We ran RS-DDH on K₅ClI₄ (space group Immm) and found that its computed band gap is 6.4 eV.
When Fe₅Al₃ (space group Cmmm) (+0.75% uniaxial strain along [001]) is calculated with HISS, the computed band gap is 0.0 eV.
When MgAl2Se4 (space group R-3m) is calculated with r2SCAN+rVV10, the computed band gap is 1.7 eV.
We ran r²SCAN on MgTaOsAl (space group F4̄3m) and found that its computed band gap is 0.7 eV.
When SrMgInAl₂ (space group Imm2) is calculated with HISS, the computed band gap is 0.0 eV.
We ran r2SCAN+rVV10 on C10H10Cl2HgN6O2 (space group P-1) and found that its computed band gap is 2.6 eV.
We ran PBE0 on Sr₃SiSe (space group Imma) and found that its computed band gap is 1.2 eV.
When Ba₂SnTe₃ (space group P3̄m1) is calculated with PBEsol, the computed band gap is 1.3 eV.
We ran HSE06 on NpRu2 (space group Fd-3m) (remark: doubtful) and found that its computed band gap is 0.0 eV.
We ran LDA on TiWTaC₃ (space group Imm2) and found that its computed band gap is 0.0 eV.
When CsAs₄O₆I (space group P6/mmm) is calculated with HSE06, the computed band gap is 3.6 eV.
We ran r²SCAN on YSnAs₂ (space group P4/mmm) and found that its computed band gap is 0.0 eV.
We ran r²SCAN on Mn₆Ga₂N (space group Fm3̄m) and found that its computed band gap is 0.0 eV.
When Ca₂CuTaO₆ (space group P2₁/m) is calculated with HSE06, the computed band gap is 1.0 eV.
When Ca₂B₂O₅ (space group P2₁/c) is calculated with HSE06, the computed band gap is 6.4 eV.
We ran PBEsol on Mg₂Zn₂STe₃ (space group Pmm2) (+3% uniaxial strain along [100], other dimensions held) and found that its computed band gap is 1.1 eV.
When In₂GaP₃ (space group I4̄m2) (at 2 GPa) is calculated with evGW@r2SCAN, the computed band gap is 2.0 eV.
When MnPO₄ (space group Pnma) is calculated with HSE06, the computed band gap is 3.0 eV.
We ran HSE06 on Fe₄B₆O₁₂S (space group Cm) and found that its computed band gap is 3.5 eV.
We ran r²SCAN on SrZrO₃ (space group Pnma) and found that its computed band gap is 4.3 eV.
When La(SH)₂Br (space group P2₁/m) is calculated with HSE06, the computed band gap is 3.7 eV.
We ran LDA (VWN) on RbBrF₂ (space group R3̄m) and found that its computed band gap is 2.7 eV.
When InGa₂Ge₃ (space group R3m) is calculated with r²SCAN, the computed band gap is 0.0 eV.
We ran HSE06 on CdInGeAs₃ (space group Cm) and found that its computed band gap is 0.0 eV.
We ran HSE06 on Ni₂CoSe₄ (space group Cm) and found that its computed band gap is 0.0 eV.
Experiment gives VC0.5 (alloy, orthorhombic, Pbcn) a band gap of 0 eV (a metal, no gap). When CV₂ (space group P3̄m1) is calculated with PBEsol+DMFT, the computed band gap is 0.0 eV.
We ran HSE06 on TaCoGe (space group F-43m) and found that its computed band gap is 1.8 eV.
When AuPd (space group P6̄m2) is calculated with PBEsol+DMFT, the computed band gap is 0.0 eV.
We ran HSE06 on Ga5N3As2 (space group R3m) and found that its computed band gap is 0.0 eV.
We ran r²SCAN on RaIrF₆ (space group R3̄m) and found that its computed band gap is 0.5 eV.
We ran HSE06 on RbNp₂Br₇ (space group Cmmm) and found that its computed band gap is 3.4 eV.
We ran HSE06 on MnIn₂SnCl₆ (space group R3̄) and found that its computed band gap is 3.2 eV.